First-principles data

According to r2SCAN+rVV10, 1:2 ordered perovskite Ba$_3$MgNb$_2$O$_9$(01-11) covered by fcc Pd(100) has a smallest cross-interface atomic separation of 2.14 Å and an interface dipole barrier of 0.68 eV.
According to r2SCAN+rVV10, Fm-3m Ag(111) on R-3c AlF3(01-12) has a smallest cross-interface atomic separation of 2.56 Å and an interface dipole barrier of -0.13 eV.
At the r2SCAN+rVV10 level, Pa-3 CoS2(100) on Pnma Ca2GeO4(010) shows a smallest cross-interface atomic separation of 2.14 Å and an interface dipole barrier of 0.96 eV.
According to r2SCAN+rVV10, cubic Ge(100) covered by hexagonal Al$_5$C$_3$N(0001) has a smallest cross-interface atomic separation of 2.22 Å and an interface dipole barrier of -1.10 eV.
At the r2SCAN+rVV10 level, cubic ScN(100) covered by cubic TiW(100) [bcc (100)] shows a smallest cross-interface atomic separation of 1.97 Å and an interface dipole barrier of 0.49 eV.
According to r2SCAN+rVV10, monoclinic As$_2$Te$_3$(001) covered by trigonal Ni$_2$In$_3$(0001) has a smallest cross-interface atomic separation of 2.30 Å and an interface dipole barrier of -0.09 eV.
At the r2SCAN+rVV10 level, P4/mmm MnIr(112) on Fm-3m Mg2Sn(110) shows a smallest cross-interface atomic separation of 2.73 Å and an interface dipole barrier of 0.31 eV.
According to r2SCAN+rVV10, P63/mmc Pr(0001) on I41/amd HfSiO4(101) has a smallest cross-interface atomic separation of 2.34 Å and an interface dipole barrier of 0.83 eV.